CeAmCl6 (P-6)
functional: r2SCAN+U
magnetic moment: 0.88 μB/atom

Cr2AlB6 (P6/mmm)
functional: r2SCAN
magnetic moment: 0.39 μB/atom

Na3Y2ScSe6 (C2/m, monoclinic)
functional: r2SCAN+rVV10
calculated band gap: 1.97 eV

Mn2TaSe6 (C2/m)
functional: r2SCAN+rVV10
plasma frequency: 1.96 eV
rms Fermi velocity: 3.22 ×10⁵ m/s
resistivity times mean free path: 46.9 ×10⁻¹⁶ Ω m²
lowest plasma frequency: 1.06 eV
highest plasma frequency: 2.98 eV
resistivity times mean free path along best axis: 23.8 ×10⁻¹⁶ Ω m²

NaZn2(HPO4)(PO4) (P-1), holes
functional: HSE06+SOC
remark: The holes are so heavy that they may hop rather than move in bands, which the calculation assumes
Seebeck coefficient at 300 K (doping 1e+18 per cm³): 745 μV/K
Seebeck coefficient at 300 K (doping 1e+19 per cm³): 547 μV/K
Seebeck coefficient at 300 K (doping 1e+20 per cm³): 348 μV/K
Seebeck coefficient at 300 K (doping 1e+21 per cm³): 150 μV/K

KNaHgGe (P21/m), start: HSE06
functional: G₀W₀@HSE06 with spin-orbit coupling
margin of the class by G0W0: 0.43 eV
inversion energy by G0W0 (negative if inverted): 0.43 eV
lasting inversion energy by G0W0: 0.43 eV

TmMn6Ge6 (P6/mmm, hexagonal)
functional: r2SCAN
field gradient Vzz (Mn): -4.40 ×10²¹ V/m²
field gradient's asymmetry (Mn): 0.71
quadrupole coupling size (Mn): 35.1 MHz
highest NQR line (Mn): 9.74 MHz

SrLaInO4 (Pca21)
functional: r2SCAN
quadrupole coupling size (La): 71.3 MHz
highest NQR line (La): 14.4 MHz
field gradient Vzz (In): 3.95 ×10²¹ V/m²
field gradient's asymmetry (In): 0.10
quadrupole coupling size (In): 73.7 MHz
highest NQR line (In): 12.3 MHz

P3121 BeF2(10-10) on P42/mnm MnF2(100)
functional: r2SCAN+rVV10
work of separation: 1.27 J/m²
shortest distance across: 1.56 Å
interface dipole: 1.30 eV

45.4ZnO–30.9SiO2–20.6WO3–3.1In2O3 glass (mol%)
functional: r2SCAN+rVV10
remark: a learned potential made the glass; this method failed its lab check; its conductivities tend to be low
Allen-Feldman thermal conductivity (100 K): 0.347 W/(m K)
Allen-Feldman thermal conductivity (150 K): 0.441 W/(m K)
Allen-Feldman thermal conductivity (200 K): 0.501 W/(m K)
Allen-Feldman thermal conductivity (250 K): 0.543 W/(m K)
Allen-Feldman thermal conductivity (400 K): 0.617 W/(m K)
Allen-Feldman thermal conductivity (500 K): 0.643 W/(m K)

Mg2ZrRh (I4/mmm, tetragonal)
functional: r2SCAN
plasma frequency: 3.70 eV
rms Fermi velocity: 4.61 ×10⁵ m/s
resistivity times mean free path: 18.3 ×10⁻¹⁶ Ω m²
lowest plasma frequency: 3.62 eV
highest plasma frequency: 3.84 eV
resistivity times mean free path along best axis: 15.3 ×10⁻¹⁶ Ω m²

fcc Ni, +1.5% uniaxial strain along [111], other dimensions held
functional: OFR2
magnetic moment: 0.68 μB/atom
experimental value: unstrained Ni (Fm-3m): saturation moment per atom = 0.606 μB (extrapolated to 0 K)

Cs2CuVO4 (C2/m, monoclinic), temperature: 300
functional: Boltzmann equation in PET-MAD, on a structure that the potential relaxed and DFT didn't
mean width of the phonons, as a share of their frequency, at 300 K by the Boltzmann equation in a learned potential: 9.00 %

ScRhPt2 (P4/mmm, tetragonal)
functional: r2SCAN+rVV10
density of states within about 0.2 eV of the Fermi level: 0.779 states/eV per atom
mean Fermi velocity: 4.564 10⁵ m/s

ScMg3In4 (I4/mmm, tetragonal)
functional: r2SCAN
width of hyperbolic range: 0.00 eV
mean interband ε2 from 800 to 2500 nm: 51

titanium dioxide (110) (P42/mnm)/rhombohedral germanium telluride (11-20) interface
functional: r2SCAN+rVV10 with HSE06 band edges
valence offset (film less substrate): -3.02 eV
conduction offset (film less substrate): -0.35 eV